Calculated properties

r²SCAN gives Ca5ZnO6 [No. 12] a bulk modulus of 124 GPa.
r²SCAN predicts that Ca3Mg4Si4 [No. 71] has a bulk modulus of 55 GPa.